- La2Ti2O7 (P21), Ti on La's site, site 2a at 0.35 0.54 0.89: r²SCAN with HSE06 band edges (remark: further charges may be stable) photoluminescence linewidth at 300 K for recombination of a valence-band hole with the defect in charge state 0 0.66 eV
- Sc6TeO12 (R-3), C on O's site, site 18f at 0.03 0.19 0.88: r²SCAN with HSE06 band edges FWHM at 300 K of the luminescence from electron capture by a centre of charge +2 0.85 eV
- ordered Sr0.5Ca0.5P (P-62m), germanium dopant on a phosphorus site, Wyckoff position 2e at (0, 0, 0.19): r²SCAN+rVV10 with HSE06 band edges photoluminescence linewidth at 300 K for recombination of a valence-band hole with the defect in charge state -1 0.26 eV
- zinc-blende gallium arsenide (F-43m), tantalum dopant on a gallium site: DD-RSH-CAM FWHM at 300 K of the luminescence from electron capture by a centre of charge +1 0.19 eV
- stannite-type copper cadmium tin selenide, vacancy on the tin sublattice: r²SCAN with HSE06 band edges photoluminescence linewidth at 300 K for recombination of a valence-band hole with the defect in charge state +1 0.18 eV
- ZnInGaO4 (indium gallium zinc oxide) (R3m), silver at an interstitial site: DD-RSH-CAM (remark: further charges may be stable) FWHM at 300 K of the luminescence from electron capture by a centre of charge +2 0.69 eV
- MgCN2 (magnesium cyanamide) (R-3m), silicon dopant on a nitrogen site: r²SCAN with HSE06 band edges (remark: further charges may be stable) FWHM at 300 K of the luminescence from electron capture by a centre of charge 0 0.64 eV
- ilmenite-type lithium niobate (R-3), fluorine dopant on an oxygen site: r²SCAN with HSE06 band edges photoluminescence linewidth at 300 K for recombination of a valence-band hole with the defect in charge state 0 0.73 eV
- titanite-type CaGe2O5 (C2/c), Al on Ge's site, site 4a at 0 0 0: r²SCAN with HSE06 band edges (remark: further charges may be stable) FWHM at 300 K of the luminescence from electron capture by a centre of charge 0 0.71 eV
- Ba4Sn3O10 (I4/mmm), nitrogen dopant on an oxygen site, Wyckoff 4c, x = 0, y = 0.5, z = 0: r²SCAN with HSE06 band edges photoluminescence linewidth at 300 K for recombination of a valence-band hole with the defect in charge state -1 0.56 eV
- SrO2 (strontium peroxide) (C2/c), chlorine dopant on an oxygen site: r²SCAN with HSE06 band edges FWHM at 300 K of the luminescence from electron capture by a centre of charge 0 0.66 eV
- β-magnesium molybdate (C2/m), oxygen self-interstitial: r²SCAN with HSE06 band edges (remark: further charges may be stable) photoluminescence linewidth at 300 K for recombination of a valence-band hole with the defect in charge state -2 0.67 eV